RhIr2Pt [No. 99] / r2SCAN / interband ε2 (0.5 eV) 234 / interband ε2 (0.75 eV) 135 / interband ε2 (1 eV) 74 / interband ε2 (1.25 eV) 51 / interband ε2 (1.5 eV) 42 / interband ε2 (2 eV) 32
3C-SiC [F-43m], Re on Si's site / DD-RSH-CAM / emission width at 300 K (electron capture at charge +2) 0.45 eV
Sc6IrGe2 [P-62m] / r2SCAN / mean interband ε2 from 800 to 2500 nm 32
tetragonal InGaAs2(112) [zincblende (110)] with a cubic indium arsenide (110) overlayer, coincidence cell 2 / r2SCAN+rVV10 with dielectric-dependent hybrid r2SCAN band edges (remark: not checked against measurements) / valence offset (film less substrate) -0.02 eV / conduction offset (film less substrate) -0.32 eV
ZrMnAl2 [No. 63] / r2SCAN / electrons per atom (filled shells, Zr 4d) 3.1 / band centre from the Fermi level (filled shells, Zr 4d) -2.13 eV / electrons per atom (filled shells, Mn 3d) 5.7 / band centre from the Fermi level (filled shells, Mn 3d) -2.97 eV / electrons per atom (filled shells, Al 3p) 2.4 / band centre from the Fermi level (filled shells, Al 3p) -3.17 eV
Ba3Pb5 [No. 63] / r2SCAN / mean Bader charge (Ba) 1.19 e / mean Bader charge (Pb) -0.71 e
Sc2AuZn2 [No. 107] / r2SCAN / permittivity at 633 nm (ε1) -3.6 / permittivity at 633 nm (ε2) 25
Sc6PdTe2 [No. 189] / r2SCAN / resistivity times mean free path along worst axis 57.2 ×10⁻¹⁶ Ω m² / spin polarisation of current 11 %
Y10Ga3Sb3 [P-62m], (10-10) surface, ending in GaSb over 2 Y / r2SCAN / surface energy 1.08 J/m2
orthorhombic CsAlH4, mobile electrons / r2SCAN + SOC / Seebeck coefficient at 300 K (doping 1e+18 per cm³) -645 μV/K / Seebeck coefficient at 300 K (doping 1e+19 per cm³) -448 μV/K / Seebeck coefficient at 300 K (doping 1e+20 per cm³) -260 μV/K / Seebeck coefficient at 300 K (doping 1e+21 per cm³) -91 μV/K
CaLaAgSe3 [Cmcm] / r2SCAN + SOC / valence split off energy 0.24 eV / valence spin splitting 0.00 meV / valence spin splitting coefficient α 0.00 eV Å / conduction spin splitting 0.00 meV / conduction spin splitting coefficient α 0.00 eV Å
Li2Pt(IO3)6 [No. 143], Li_i, in equilibrium with the competing phases the host would decompose into / r2SCAN with HSE06 band edges (remark: further charges may be stable) / formation energy with Fermi level at valence band top (charge +1) -1.16 eV / formation energy with Fermi level at valence band top (charge 0) 1.19 eV / formation energy with Fermi level at valence band top (charge -1) 5.01 eV
CaLaBiZrO6 [No. 146], fixed SrLaBiZrO6 cell / r2SCAN / onset of strong absorption (10 per μm) 4.408 eV / reflectance at 589 nm 14.13 % / refractive index at 589 nm 2.205 / extinction coefficient at 589 nm 0.000 / refractive index at 193 nm 2.247 / extinction coefficient at 193 nm 1.678
C3H7MnNO7 [No. 19] / r2SCAN+U+rVV10 / nearest neighbours (H–O) 1.00 Å / nearest neighbours (N–H) 1.04 Å / nearest neighbours (H–C) 1.10 Å / nearest neighbours (C–O) 1.25 Å / nearest neighbours (Mn–O) 2.13 Å
Ru2ZrSi [No. 225] / r2SCAN / energy above hull 0.0 meV/atom / cohesive energy 6.53 eV/atom / density 9.06 g/cm³
Ce4PAt5 [No. 12] / r2SCAN+rVV10 / formation energy -1.37 eV/atom